Calculated properties

With r2SCAN+rVV10, we obtain for indium arsenide in Pnnm a unit-cell volume (8 atoms) of 225.0 Å³.

With MACE-MPA-0 (machine-learned potential), we obtain for dicalcium nitride in R-3m a unit-cell volume (hexagonal axes) of 211.4 Å³ and a number of atoms in the cell of 9.

Calculations on NaBiO3 in R3c with PBEsol yield a unit cell volume (hexagonal axes) of 417.1 Å³ and a number of atoms in the cell of 30.

Calculations on wurtzite cadmium oxide with HISS yield a volume of the conventional unit cell of 63.99 Å³ and a number of atoms in the cell of 4.

Calculations on Fe13Ge3 in Pm-3m with PBEsol yield a cell volume V (16 atoms) of 178.5 Å³ and a volume per atom of 11.15 Å³.

Calculations on Ta5W5Ge2C8 in R3m with r2SCAN yield a conventional cell volume (hexagonal axes) of 713.4 Å³ and a number of formula units Z of 3.

With vdW-DF-cx, we obtain for CaCuO2 in Cmmm a unit cell volume (16 atoms) of 187.6 Å³.

Calculations on UCo2GeSi in I4mm with r2SCAN yield a unit cell volume (10 atoms) of 153.8 Å³ and a volume per atom of 15.38 Å³.

Calculations on Cu2CoMnO4 in I-4m2 with PW91 yield a conventional cell volume of 158.4 Å³ and a number of atoms in the cell of 16.

Calculations on MgRu6P4 in P-6m2 with r2SCAN+rVV10 yield a volume of the conventional unit cell (Z = 1) of 148.3 Å³.

Calculations on Re2MoTe6 in C2/m with r2SCAN+rVV10 yield a unit cell volume (18 atoms) of 452.9 Å³.

With HSE06, we obtain for RbPb2Cl5 in P21/c a conventional cell volume (32 atoms) of 949.4 Å³.

With r2SCAN+rVV10, we obtain for In16SbAs15 in I-43m a unit cell volume (64 atoms) of 1825 Å³ and a volume per atom of 28.51 Å³.

With r2SCAN, we obtain for RbAlF4 in P4/mbm a unit-cell volume (Z = 2) of 164.0 Å³.

Calculations on AgCuGeSe3 in Cc with HSE06 yield a conventional cell volume (Z = 4) of 571.2 Å³ and a volume per atom of 23.80 Å³.

With r2SCAN, we obtain for RhPt2Pd8 in C2/m a cell volume of 326.7 Å³ and a number of atoms in the cell of 22.

With r2SCAN+U, we obtain for TlCa2MnO5 in Ima2 a cell volume (36 atoms) of 456.8 Å³.

Calculations on nickel monosilicide in Pmmn with PBEsol yield a conventional cell volume (Z = 2) of 45.23 Å³.

Calculations on M'-yttrium tantalate with MACE-MPA-0+D3(BJ) (machine-learned potential) yield a volume of the conventional unit cell (12 atoms) of 149.3 Å³.

With r2SCAN, we obtain for Ge3SiO8 in P2/m a conventional cell volume of 107.0 Å³ and a number of atoms in the cell of 12.

With r2SCAN, we obtain for HfTeSe in Pnma a conventional cell volume of 364.0 Å³ and a number of formula units Z of 4.

With r2SCAN, we obtain for Ca3ScAl8 in P-4m2 a unit cell volume (12 atoms) of 243.4 Å³.

With PBEsol, we obtain for Rb2BaZn2S4 in P-1 (remark: doubtful: it relaxed to a cell whose proportions differ from the given one's by over 8%) a unit cell volume (Z = 1) of 253.0 Å³.

With PET-OMat-S (machine-learned potential), we obtain for BaHfV2O7 in Imma a conventional cell volume (44 atoms) of 552.6 Å³.